Calculated properties

When La2Pt3SnSi4 in P-4m2 is calculated with DFT (r2SCAN), the ρλ figure of merit along the worst transport axis is 54.2 ×10⁻¹⁶ Ω m².
We ran DFT (PBEsol) on Zn₂Hg₃Te₅(100) surface in C2, #5 (10.0 Å film) and found that its calculated direct band gap is 1.289 eV.